Computed values

r²SCAN run on Ti₁₂NiAl₃ (P4/mmm) finished: unit cell volume (Z = 1) = 259.8 Å³, volume per atom = 16.24 Å³
r2SCAN+rVV10 run on magnesium chlorite (Mg(ClO₂)₂) (P1̄) finished: volume of the unit cell = 94.08 Å³, number of atoms in the cell = 7, volume per atom = 13.44 Å³
PBE run on YPb₃ (Pm3̄m) finished: unit-cell volume (4 atoms) = 117.5 Å³
MACE-MPA-0 (machine-learned potential) run on Sr₂MgB₂O₆ (C2/m) finished: unit cell volume = 259.2 Å³, number of atoms in the cell = 22